DFT results

1T-PdSe2 [P-3m1] was studied in HSE12s, where its unit-cell volume (Z = 1) equals 60.95 Å³.
Within EAM (force field), TiCu6Al6 [Immm] is found to have a conventional cell volume (26 atoms) of 394.7 Å³.
Within MACE-MPA-0 (machine-learned potential), tetragonal MnFe2PtNi2 [P4mm, tetragonal] is found to have a conventional cell volume of 76.34 Å³ and a number of atoms in the cell of 6.
Within DFT-PBE, tetragonal ordered Nb0.5Ta0.5 [P4/mmm, tetragonal] is found to have a volume of the unit cell (2 atoms) of 37.04 Å³.